Computed values

Formula; Space group; System; Functional; Remark; Result
Ir4Si5(001)/Cu2CdSiTe4(103) contact, lattice match 2; -; -; r²SCAN+rVV10 with HSE06 band edges; this method failed a lab check: a barrier's change between two metals on one substrate; "Schottky barrier height for electrons 0.621 eV; Schottky barrier height for holes 0.519 eV"
Ag3Bi2; C2/m; -; GGA-PBEsol; -; heat of formation 0.1 eV atom⁻¹
CdTl/a-ZrO2 gate stack; -; -; r²SCAN; "a learned potential made the glass; this method failed a lab check: effective work function on HfO₂"; eWF 3.960 eV
AgCu2TeS; P21/m; -; r²SCAN; -; calculated energy gap including spin-orbit interaction 0.00 eV
Cr3N2; R-3m; -0.8% uniaxial strain along [1-100]; LDA; -; electronic DOS in a window of about ±0.2 eV centered on the Fermi energy 0.772 states/eV per atom
orthorhombic FrZnVF6; Imma, #74; -; r²SCAN+U shifted to the HSE06 gap; -; "static index of refraction (electronic only) 1.53; electronic part of the relative permittivity (εel) 2.35; real refractive index (589 nm) 1.54; optical birefringence (λ → ∞) 0.027; birefringence at 589 nm 0.029; Abbe number 73"
tetragonal Mg2ZnCrN4; I-42m, #121; -; r²SCAN + spin-orbit coupling; The undoped crystal's own electrons and holes change the coefficient by 10 μV/K or more up to 10¹⁹ per cm³ at 900 K, and the second set's often at heavier doping and lower temperature too. Those values hang on the gap, and on giving electrons and holes the same relaxation time. r2SCAN usually makes a gap too narrow. HSE06 gives these bands a gap of 1.91 eV; "intrinsic Seebeck coefficient at 600 K with DOS scattering -818 μV/K; intrinsic Seebeck coefficient at 900 K with DOS scattering -552 μV/K"
monoclinic Na3Er2TmTe6; C2/m, #12; -; r²SCAN+rVV10; -; energy separation ΔE to the next valence band 0.00 eV
Fm-3m Ag(111) on R-3m RbSmSe2(0001); -; -; r²SCAN+rVV10; this method failed a lab check: work of separation; work of separation per unit area 0.303 J/m2
orthorhombic RbPd4S2; Cmmm, #65; -; r²SCAN; -; atomic volume 20 Å^3/atom
rhombohedral Ba6RhPtAu2; R3, #146; -; r²SCAN; -; resistivity–mean free path product along the worst axis 41.7 ×10⁻¹⁶ Ω m²
tetragonal NiPtO4; I41md, #109; -; r²SCAN+U; -; "Drude plasma energy ħΩ_p 2.12 eV; rms band velocity at the Fermi level 2.24 ×10⁵ m/s; figure of merit ρ0λ 26.2 ×10⁻¹⁶ Ω m²; ħω_p,min 1.60 eV; ωp,max 2.34 eV; ρλ along the most favorable axis 21.8 ×10⁻¹⁶ Ω m²"
amorphous Hf92La8 oxide; -; -; r²SCAN+rVV10; a learned potential made the glass; ρ 9.32 g/cc
Zr2ZnIn; P4/mmm; -; r²SCAN; -; "orbital-resolved DOS at EF for Zr 4d (eV⁻¹ per Zr atom) 1.42; orbital-resolved DOS at EF for Zn 3d (eV⁻¹ per Zn atom) 0.025; orbital-resolved DOS at EF for In 5s (eV⁻¹ per In atom) 0.019; orbital-resolved DOS at EF for In 5p (eV⁻¹ per In atom) 0.31"
tetragonal Sn3AsSe2; I4/mmm, #139; -; r²SCAN+rVV10; -; "average QTAIM atomic volume of Sn 22.9 Å³; average QTAIM atomic volume of As 27.2 Å³; average QTAIM atomic volume of Se 28.9 Å³"
monoclinic Rb2LiLa(BO3)2; P21/c, #14; -; r²SCAN; -; "rms displacement of O along the a axis at 298 K 0.100 angstrom; root-mean-square displacement of oxygen atoms along b at 298 K 0.122 angstrom; root mean square atomic displacement (O, ∥ c, 298 K) 0.127 angstrom"